SrIn2Ga (Amm2) | r²SCAN | Drude plasma energy ħΩ_p: 3.92 eV | rms band velocity at the Fermi level: 6.53 ×10⁵ m/s | λ × ρ_0: 22.8 ×10⁻¹⁶ Ω m² | lowest Drude plasma frequency: 3.45 eV | maximum plasma frequency: 4.36 eV | resistivity scaling figure of merit ρλ for the best axis: 19.7 ×10⁻¹⁶ Ω m²